Calculations on the (100) C15 NbBe<sub>2</sub> surface (half a plane of Nb termination above 2 Be) with r²SCAN yield a work function of 3.76 eV.
Calculations on the Mössbauer signal from 155Gd nuclei in GdSBr (P2<sub>1</sub>/c) with r²SCAN+rVV10 yield an isomer shift against a source in SmPd3 (Gd) of 0.56 mm/s, a quadrupole coupling (Gd) of 4.09 mm/s, a field gradient Vzz (Gd) of 9.29 ×10²¹ V/m² and a field gradient's asymmetry (Gd) of 0.78.
In experiments on Ar (Fm-3m), the electron mass is 0.5 m_e (solid, from Wannier series of Xe impurity, impurity exciton spectra). Calculations on fcc Ar with rVV10 yield a mean electron mass of 0.54 electron masses.
With r²SCAN+rVV10, we obtain for Pb<sub>23</sub>HgO<sub>24</sub> (Amm2) a density of 9.37 g/cm³, an energy above competing phases of 19 meV/atom and a cohesive energy of 4.14 eV/atom.
With r²SCAN, we obtain for ScNi<sub>4</sub> (C2/m) a calculated band gap of 0.00 eV.
Calculations on CdZnSb<sub>2</sub> (Pca2<sub>1</sub>) (temperature: 600, bands: hse06, carriers: electrons, doping: 19) with perturbation theory (r²SCAN) yield an electronic permittivity, as AMSET was given it of 21.3.
With r²SCAN+rVV10, we obtain for CsRb<sub>3</sub>K<sub>2</sub>I<sub>6</sub> (C2/m) a distance to the next valence band of 0.00 eV.
Calculations on Mg<sub>2</sub>Sc<sub>3</sub>CrS<sub>8</sub> (R-3m) with r²SCAN shifted to the HSE06 gap yield an onset of direct absorption at 1 per μm of 2.82 eV, a calculated onset above band gap of 0.22 eV, an onset of direct absorption at 10 per μm of 3.19 eV, a direct absorption at 589 nm of 0.00 per μm and an efficiency of an ideal solar cell 0.5 μm thick by direct absorption of 6.3 %.
With r²SCAN+rVV10, we obtain for C<sub>24</sub>H<sub>20</sub>I<sub>2</sub>N<sub>4</sub>O<sub>10</sub> (P-1) a volume of 10.3 Å³ per atom.
With r²SCAN+rVV10, we obtain for BiCu<sub>2</sub>InTe<sub>4</sub> (P1) a density of 6.79 g/cm³, an energy above competing phases of 24 meV/atom and a cohesive energy of 3.17 eV/atom.
Calculations on PtPbPO6 (P312) with r²SCAN yield a density of 7.874 g/cm³, a mean distance to the nearest neighbour of 1.832 Å, a lattice constant a of 4.954 Å, a lattice constant c of 5.252 Å and a mean distance from the P site to its 6 nearest neighbours of 1.717 Å.
Calculations on Zr2Nb4C3Sb3 (C2/c) with r²SCAN yield an energy of formation of -0.64 eV per atom.